{"formula": "Ca3La2Y2", "sg": "Cmmm", "xc": "r2SCAN", "D_calc [g/cc]": 3.52}
{"formula": "diamond-cubic Ge", "case": "gallium-fluorine pair (Ga(Ge)–F(i))", "xc": "HSE06", "trap level E_t − E_v (2−/0) [eV]": 0.61, "trap depth E_c − E_t (2−/0) [eV]": 0.13}
{"formula": "MgCdSi2P4", "sg": "I-4, #82", "case": "lithium at the cadmium position (LiCd), in the growth regime where the defect forms most readily", "xc": "r2SCAN with HSE06 band edges", "remark": "further charges may be stable", "defect formation energy at the valence band maximum (q = 0) [eV]": 1.20, "defect formation energy at the valence band maximum (q = -1) [eV]": 1.50}
{"formula": "Ta2PdSe4S2", "sg": "C2/m", "xc": "r2SCAN+rVV10", "mean Bader atomic volume of palladium [Å³]": 17.9, "mean Bader atomic volume of tantalum [Å³]": 12.6, "mean Bader atomic volume of selenium [Å³]": 26.0, "mean Bader atomic volume of sulfur [Å³]": 23.4}
{"formula": "Sr3In5", "sg": "Cmcm, #63", "xc": "r2SCAN", "compression modulus [GPa]": 37}
{"formula": "LaCo13", "sg": "Fm-3c", "xc": "r2SCAN", "DOS at the Fermi level [per eV per atom]": 0.87}
{"formula": "RbAgNpCl6", "sg": "P-31c", "xc": "r2SCAN+U", "local magnetic moment on Np [μB]": 2.88}
{"formula": "Pb4AsI5", "sg": "C2/m", "xc": "r2SCAN+rVV10", "calculated E_g^dir [eV]": 1.088}